ordered W₀.₈₇₅Mo₀.₁₂₅ [Im-3m, No. 229] was studied in r²SCAN, where its D(E_F) equals 0.38 per eV per atom.

Ga₂CoCa [Cmcm, No. 63] was studied in r²SCAN, where its D(E_F) equals 0.67 per eV per atom.

Al₁₁MnSr [C2/m, No. 12] was studied in r²SCAN, where its D(E_F) equals 0.39 per eV per atom.

Within r²SCAN, Al₂ZnAgMg [I4mm, No. 107] is found to have a D(E_F) of 0.39 per eV per atom.

Within r²SCAN, Al₇Cu [Fm-3m, No. 225] is found to have a D(E_F) of 0.32 per eV per atom.

Within r²SCAN, GaPt₂CeSi [P4/nmm, No. 129] is found to have a D(E_F) of 0.61 per eV per atom.

HfTiAs2 [P63mc] was studied in r²SCAN, where its D(E_F) equals 0.39 per eV per atom.

AlPt₂MgCa [I-4m2, No. 119] was studied in r²SCAN, where its D(E_F) equals 0.37 per eV per atom.